{"formula": "La4MgO6Te", "sg": "P4/mmm, No. 123", "xc": "r2SCAN meta-GGA", "unit cell volume [Å³]": 214.4, "number of atoms in the cell": 12}
{"formula": "Cu4AlSn", "sg": "F-43m, No. 216", "xc": "r2SCAN meta-GGA", "unit cell volume (Z = 4) [Å³]": 334.0}
{"formula": "LiBiPoI2", "sg": "P6_3mc, No. 186", "xc": "optB86b-vdW", "unit cell volume (10 atoms) [Å³]": 365.6}
{"formula": "CaAsN", "sg": "P2_1/m, No. 11", "xc": "PET-OMAD-S (machine-learned potential)", "unit cell volume [Å³]": 108.0, "number of atoms in the cell": 6, "volume per atom [Å³]": 18.00}
{"formula": "RbSn2As2", "sg": "C2/m, No. 12", "xc": "r2SCAN+rVV10", "unit cell volume [Å³]": 291.5, "number of formula units Z": 2}
{"formula": "chalcopyrite NaPN2", "sg": "I-42d, No. 122", "xc": "r2SCAN meta-GGA", "unit cell volume (16 atoms) [Å³]": 171.7}
{"formula": "BeO", "sg": "P6_3mc, No. 186", "xc": "r2SCAN meta-GGA", "unit cell volume (8 atoms) [Å³]": 54.96}
{"formula": "CoPt2NiAl4", "sg": "Pmmm, No. 47", "xc": "MACE-MPA-0 (machine-learned potential)", "remark": "doubtful: it relaxed to a cell whose proportions differ from the given one's by over 8%", "unit cell volume [Å³]": 105.4, "number of atoms in the cell": 8}